First-principles data

Q: What does MS-PBEl give for ZnCs₂F₅ [P4/mmm]?
A: The conventional cell volume is 185.4 Å³ and the number of formula units Z is 1.

Q: What does PBEsol give for Al₃CuCo₂Ca₃Sr₃ [Cm]?
A: The conventional cell volume (24 atoms) is 696.9 Å³ and the volume per atom is 29.04 Å³.

Task: estimate the MACE-MPA-0 (machine-learned potential) result for Ni₂CdO₄ [Fd3̄m].
Answer: conventional cell volume 634.4 Å³ and number of atoms in the cell 56

Q: What does rev-vdW-DF2 give for Hf₃ScC₂S₂ [P3m1]?
A: The conventional cell volume is 117.8 Å³ and the number of formula units Z is 1.

Q: What does PBEsol give for SnIn₂Cu₄Ca [R3̄m]?
A: The conventional cell volume (hexagonal axes, Z = 3) is 453.9 Å³.

Q: What does PBEsol give for PtGe₂ [Pnnm]?
A: The conventional cell volume (Z = 2) is 104.7 Å³ and the volume per atom is 17.45 Å³.

Q: What does LDA give for Sr₂H₃I [P3̄m1]?
A: The conventional cell volume is 109.4 Å³ and the number of formula units Z is 1.

Task: estimate the PET-OMAD-S (machine-learned potential) result for Au2AgCu2Sn2 [C2/m].
Answer: conventional cell volume (Z = 2) 248.5 Å³

Task: estimate the r2SCAN result for Tm₂O₂Te [C2/c].
Answer: conventional cell volume (20 atoms) 370.2 Å³ and volume per atom 18.51 Å³

Task: estimate the PET-OMAD-S (machine-learned potential) result for W2AuAl5 [P4/mmm].
Answer: conventional cell volume 122.1 Å³ and number of formula units Z 1

Task: estimate the HSE06 result for Zn₃HgCdS₃Te₂ [Cm].
Answer: conventional cell volume 508.3 Å³ and number of formula units Z 2

Q: What does MACE-MPA-0 (machine-learned potential) give for LaSbOSe₂ [P4/nmm]?
A: The conventional cell volume (10 atoms) is 242.7 Å³ and the volume per atom is 24.27 Å³.

Task: estimate the PBEsol result for GeSi₇C₈ [P3m1].
Answer: conventional cell volume 168.4 Å³, number of formula units Z 1 and volume per atom 10.52 Å³

Q: What does r2SCAN give for BeCd₃Te₄ [P4̄3m]?
A: The conventional cell volume (Z = 1) is 253.5 Å³ and the volume per atom is 31.69 Å³.

Task: estimate the r²SCAN+rVV10 result for NiAgPS₄ [I4/mcm].
Answer: conventional cell volume 548.5 Å³, number of formula units Z 4 and volume per atom 19.59 Å³

Task: estimate the r2SCAN result for Ni₃Ta₂Ge [P6₃/mmc].
Answer: conventional cell volume (Z = 2) 158.4 Å³ and volume per atom 13.20 Å³

Task: estimate the r²SCAN+U result for Magnéli phase V₄O₇.
Answer: conventional cell volume (22 atoms) 222.9 Å³

Task: estimate the PET-OMat-S (machine-learned potential) result for Co₃Zr₃Ge₂Si [P6̄2m].
Answer: conventional cell volume (9 atoms) 137.7 Å³

Task: estimate the r2SCAN result for WZrBaN₄ [I4̄].
Answer: conventional cell volume 285.0 Å³ and number of atoms in the cell 14

Task: estimate the r2SCAN result for BaSO₄ [I4₁/amd].
Answer: conventional cell volume (24 atoms) 346.1 Å³

Q: What does r2SCAN give for AuMn₂Ge [P4/mmm]?
A: The conventional cell volume is 64.36 Å³ and the number of atoms in the cell is 4.

Q: What does r²SCAN+rVV10 give for BiGa₄As₃ [Amm2]?
A: The conventional cell volume (Z = 2) is 394.1 Å³.

Task: estimate the HISS+SOC result for Cd4SeTe3 [I-42m].
Answer: conventional cell volume 529.3 Å³ and number of formula units Z 2

Task: estimate the PET-OMat-S (machine-learned potential) result for Pd2AgAu [Fm-3m].
Answer: conventional cell volume 265.8 Å³, number of formula units Z 4 and volume per atom 16.61 Å³